Calculated properties

Compound; Space group; Method; Result
ReHg3F6; C2/m, #12; r2SCAN+rVV10; "ρλ along the worst axis 845 ×10⁻¹⁶ Ω m²; charge-current spin polarization P_j -44 %"
Zn5Pd2RhMg2; P4/mbm, #127; r2SCAN; ρλ along the worst axis 18.0 ×10⁻¹⁶ Ω m²
Ba8IrAg2; C2/m; r2SCAN+rVV10; "ρλ along the worst axis 77.2 ×10⁻¹⁶ Ω m²; charge-current spin polarization P_j 3 %"
Y3Mg3PdGe2; P-62m; r2SCAN; ρλ along the worst axis 67.9 ×10⁻¹⁶ Ω m²